* Cs5AuAsP in No. 160: HSE06 volume of the conventional unit cell (hexagonal axes) 952.2 Å³, number of atoms in the cell 24
* Ni2RuTaO6 in No. 146: r2SCAN volume of the conventional unit cell (hexagonal axes) 314.9 Å³, number of atoms in the cell 30
* PdPt3B2 in Pm: r2SCAN volume of the conventional unit cell (Z = 1) 78.12 Å³, volume per atom 13.02 Å³
* RbVI3 in No. 194: B3LYP (remark: not the ground state) volume of the conventional unit cell (Z = 2) 433.3 Å³
* CrAs2 in No. 194: HSE06 volume of the conventional unit cell 99.07 Å³, number of formula units Z 2
* Cs2BiVO6 in No. 11: r2SCAN volume of the conventional unit cell (20 atoms) 433.4 Å³, volume per atom 21.67 Å³
* Au3Ag3Sn2 in No. 6: PBEsol volume of the conventional unit cell (Z = 1) 150.6 Å³
* RbV2F6 in No. 74: r2SCAN+U volume of the conventional unit cell (36 atoms) 565.9 Å³
* Mg3Zn2O5 in No. 166: PBE volume of the conventional unit cell (hexagonal axes) 295.0 Å³, number of atoms in the cell 30
* Ca3Ag3BiP2 in No. 174: PBEsol volume of the conventional unit cell 190.7 Å³, number of atoms in the cell 9
* TiRhCoGe in No. 160: SevenNet-l3i5 (machine-learned potential) volume of the conventional unit cell (hexagonal axes) 163.4 Å³, number of atoms in the cell 12, volume per atom 13.62 Å³
* TlBI4 in No. 141: r2SCAN volume of the conventional unit cell 1016 Å³, number of formula units Z 4
* RbNbB2O6 in No. 8: r2SCAN volume of the conventional unit cell 286.8 Å³, number of atoms in the cell 20, volume per atom 14.34 Å³
* Ti3Ag2Al in No. 123: HSE06 volume of the conventional unit cell 99.68 Å³, number of atoms in the cell 6
* MgIn2Te4 in I-4: r2SCAN+rVV10 volume of the conventional unit cell (Z = 2) 492.5 Å³
* Ga4NbVP2O16 in No. 82: HSE06 volume of the conventional unit cell 870.8 Å³, number of atoms in the cell 48
* TiTa2Sb in P42/mmc: r2SCAN volume of the conventional unit cell 144.7 Å³, number of atoms in the cell 8
* Ca2YPt7P3 in No. 119: r2SCAN volume of the conventional unit cell (Z = 2) 456.0 Å³
* BiSeCl in No. 160: PET-OMAD-S+D3(BJ) (machine-learned potential) volume of the conventional unit cell (hexagonal axes, 9 atoms) 249.1 Å³
* Ba2MgSeO6 in Fm-3m: r2SCAN volume of the conventional unit cell (Z = 4) 505.6 Å³, volume per atom 12.64 Å³
* BaMgS2 in No. 166: revPBE volume of the conventional unit cell (hexagonal axes, 12 atoms) 306.1 Å³
* MnCoSi2 in P21: r2SCAN volume of the conventional unit cell (8 atoms) 88.88 Å³
* Cu2HgSnTe4 in No. 121: PBEsol volume of the conventional unit cell 471.7 Å³, number of formula units Z 2, volume per atom 29.48 Å³
* alabandite (MnS): LDA volume of the conventional unit cell (8 atoms) 113.6 Å³
* Y3Fe4Al2 in No. 2: r2SCAN volume of the conventional unit cell 322.9 Å³, number of formula units Z 2
* hexagonal HgO: r2SCAN+D4 volume of the conventional unit cell (6 atoms) 98.40 Å³, volume per atom 16.40 Å³
* CaSn2S3 in I4/mmm: PBEsol volume of the conventional unit cell (12 atoms) 281.2 Å³
* ZrCuSi in No. 62: r2SCAN volume of the conventional unit cell (12 atoms) 185.2 Å³
* CaZn2Si2 in I4/mmm: r2SCAN+SOC volume of the conventional unit cell 178.8 Å³, number of formula units Z 2
* La4CuSb4 in No. 215: r2SCAN volume of the conventional unit cell 286.7 Å³, number of formula units Z 1
* Ge4Te3S in No. 160: r2SCAN+D4 volume of the conventional unit cell (hexagonal axes) 643.9 Å³, number of formula units Z 3, volume per atom 26.83 Å³
* TiNbO4 in No. 4: MACE-MPA-0 (machine-learned potential) volume of the conventional unit cell (12 atoms) 128.3 Å³